{"compound": "BaAg5Sn7", "space_group": "Imm2", "method": "DFT (r2SCAN)", "V_zz at the Ba nucleus [×10²¹ V/m²]": 0.65, "EFG asymmetry (Ba)": 0.82, "magnitude of C_Q(Ba) [MHz]": 3.72, "position of the highest-frequency peak in the barium NQR spectrum [MHz]": 2.06}
{"compound": "Sr8RhSi2O14", "space_group": "C2", "method": "DFT (r2SCAN)", "upper limit of the phonon spectrum [1/cm]": 975, "maximum longitudinal phonon frequency at the Gamma point [1/cm]": 968, "arithmetic mean of the phonon frequencies [1/cm]": 330, "Debye characteristic temperature from the first moment of the phonon spectrum [K]": 633, "maximum phonon gap [1/cm]": 186, "zero-point energy [meV per atom]": 61.3}
{"compound": "barium hexafluorotitanate", "space_group": "R-3m", "method": "DFT (PBEsol)", "atomic volume [A^3/atom]": 14.1}
{"compound": "C13H19NO3", "space_group": "P2_1", "method": "hybrid DFT (HSE06)", "calculated band gap [eV]": 4.52}
{"compound": "CoPaTe2", "space_group": "P1", "method": "hybrid DFT (HSE06)", "calculated E_g^dir [eV]": 1.13, "calculated SOC-corrected band gap [eV]": 0.74, "calculated lowest direct bandgap including spin-orbit interaction [eV]": 0.87}
{"compound": "aluminate sodalite Sr4Al6O12Se", "method": "DFT (r2SCAN)", "remark": "signs depend on the cell's orientation", "electronic contribution to the Pockels coefficient r41 [pm/V]": 0.48}
{"compound": "K5AgBi2", "space_group": "R-3m", "method": "r2SCAN+rVV10", "m_h (∥ ab) [m_e]": 3.0, "c-axis hole effective mass [m_e]": 1.6}
{"compound": "aluminum monosulfide", "space_group": "C2/m", "method": "hybrid DFT (HSE06)", "calculated band gap [eV]": 2.10}
{"compound": "MnFe2Rh", "space_group": "I4/mmm", "method": "PBEsol+DMFT", "max. long-lived d moment (PM state) [μB]": 2.306, "maximum equal-time d-shell moment [μB]": 2.932}
{"compound": "trinickel phosphide", "space_group": "P4_2/n", "method": "DFT (r2SCAN)", "shortest Ni–P bond length [Å]": 2.20}
{"compound": "Mg2HgSe3", "space_group": "Cc", "method": "r2SCAN and r2SCAN+rVV10", "remark": "signs depend on the cell's orientation", "Pockels tensor component r42 [pm/V]": -2.98, "Pockels tensor component r13 [pm/V]": -2.13, "Pockels tensor component r31 [pm/V]": -1.30, "Pockels tensor component r53 [pm/V]": 0.66}
{"compound": "La5Ru2Pd", "space_group": "I4/mcm", "system": "99Ru Mössbauer spectrum", "method": "DFT (r2SCAN)", "chemical isomer shift of Ru relative to ruthenium metal [mm/s]": 0.17, "quadrupole coupling eQV_zz at the Ru site [mm/s]": -0.35, "V_zz at the Ru nucleus [×10²¹ V/m²]": -4.49, "EFG asymmetry (Ru)": 0.36}